Computed values

Calculations on K2SnTe5 (I4/mcm) with r²SCAN yield a magnetic moment per formula unit of 0.00 μB.
Calculations on orthorhombic CsKPdP2 (Cmcm) with r2SCAN+rVV10 yield a magnetic moment per formula unit of 0.00 μB.
With HSE06, we obtain for TlY2Cl7 (Cmmm) a magnetic moment per formula unit of 0.00 μB.
With r²SCAN, we obtain for orthorhombic Ca2NpO5 (Cmcm) a magnetic moment per formula unit of 0.00 μB.
With r²SCAN, we obtain for monoclinic Ba5SiO4Cl6 (C2/c) a magnetic moment per formula unit of 0.00 μB.
Calculations on monoclinic Fe4Al13 with RPBE yield a magnetic moment per formula unit of 0.00 μB.
Calculations on tetragonal PuIr4B4 (P4_2/n) with r²SCAN yield a magnetic moment per formula unit of 0.00 μB.
Calculations on orthorhombic SrNiGe (Pnma) with r²SCAN yield a magnetic moment per formula unit of 0.00 μB.
Calculations on triclinic Nb2VMn6 (P1) with r²SCAN yield a magnetic moment per formula unit of 0.00 μB.
With r²SCAN, we obtain for rhombohedral Y2Mn2Co15 (R-3m) a magnetic moment per formula unit of 31.51 μB.
Calculations on trigonal Li3PdH4 (P-3m1) with PBEsol yield a magnetic moment per formula unit of 0.00 μB.
Calculations on orthorhombic CuPdBrCl3 (Pbam) with r2SCAN+rVV10 yield a magnetic moment per formula unit of 0.00 μB.
Calculations on orthorhombic YNiC2 (Amm2) with r²SCAN yield a magnetic moment per formula unit of 0.00 μB.
With HSE06, we obtain for monoclinic Mn2CoO6 (C2/m) (remark: not the ground state) a magnetic moment per formula unit of 7.00 μB.
Calculations on trigonal TiTa2VCr5 (P-3m1) with r²SCAN yield a magnetic moment per formula unit of 0.00 μB.
With r²SCAN, we obtain for tetragonal CaMg4Ga2 (P4_2/mnm) a magnetic moment per formula unit of 0.00 μB.
Calculations on tetragonal Mg4Ni2GeO8 (I4/mmm) with r2SCAN+U yield a magnetic moment per formula unit of 0.00 μB.
Calculations on Fe2Co3Ir7 (Cmmm) with PBEsol (remark: another spin order may be lower) yield a magnetic moment per formula unit of 6.81 μB.
Calculations on tetragonal ScPt4Ga (P4/mmm) with r²SCAN yield a magnetic moment per formula unit of 0.00 μB.
With PBEsol, we obtain for tetragonal Mn2CoAuSb2 (P-4m2) (remark: another spin order may be lower) a magnetic moment per formula unit of 8.00 μB.
Calculations on LaFeNi8Ge4 (I4/mcm) with r²SCAN yield a magnetic moment per formula unit of 0.00 μB.
Calculations on δ-zinc dichloride with r2SCAN+rVV10 yield a magnetic moment per formula unit of 0.00 μB.
With PBE, we obtain for hexagonal URuSb (P-62m) a magnetic moment per formula unit of 2.1 μB.
With PBE, we obtain for tetragonal TbCo2B2 (I4/mmm) (remark: 4f moments left out) a magnetic moment per formula unit of 0.00 μB.